Computed values

1. Mn3Sb2S6 (Cmc21, orthorhombic): r2SCAN+rVV10 cell volume 904.6 Å³, number of formula units Z 4, volume per atom 20.56 Å³
2. Al2ZrO5 (Cmcm): r2SCAN cell volume (32 atoms) 305.0 Å³
3. Hf2Ru (I4/mmm, tetragonal): r2SCAN cell volume 110.2 Å³, number of formula units Z 2
4. BaGa2Si2O8 (C2/c, monoclinic): r2SCAN cell volume 1536 Å³, number of formula units Z 8, volume per atom 14.77 Å³